Computed values

Crystal & Symmetry & Functional & Remark & Result \\
\hline
Mn2Sb & F-43m & r2SCAN & - & net moment 1.0 μB/formula unit \\
MnFeAl2 & P4/mmm & PBEsol & other calculations of this phase find no net moment & magnetic moment per formula unit 2.51 μB \\
BaPaTiTaO6 & P4/mmm & r2SCAN & - & total magnetic moment 0.00 μB per formula unit \\
samarium oxide bromide (SmOBr) & P4/nmm & r²SCAN+rVV10 & 4f moments left out & net magnetic moment 0.00 μB per formula unit \\
Sr2RuNbO6 & I4/m & PBE & - & magnetic moment 0.99 μB per formula unit \\
TiWCo4Ru2Al4 & Pmm2 & PBEsol & another spin order may be lower & magnetic moment 1.49 μB/formula unit \\
rutile vanadium(IV) oxide & - & PBE & - & net magnetic moment 0.99 μB/formula unit \\
LaTa2Co9 & R-3m & r2SCAN & - & total magnetic moment 0.00 μB per formula unit \\
Hf4CoGa & P4/mcc & PBEsol & - & net magnetic moment 0.00 μB per formula unit \\
Y6RuO12 & R-3 & optPBE-vdW & - & magnetic moment 2.00 μB per formula unit \\
CrTiO4 & I41md & r2SCAN & - & magnetic moment per formula unit 2.00 μB \\
Zn2GaSbN4 & Pna21 & r2SCAN & - & magnetic moment 0.00 μB per formula unit \\
KTaS4 & P31 & r2SCAN & - & total spin moment 0.00 μB/formula unit \\
Fe7Ni & Im-3m & r2SCAN & - & net moment 19.65 μB/formula unit \\
Rb7Au5O2 & Immm & r2SCAN & - & total magnetic moment 0.00 μB per formula unit \\
Sc4In2O9 & P-3c1 & HSE06 & - & total magnetic moment 0.00 μB/formula unit \\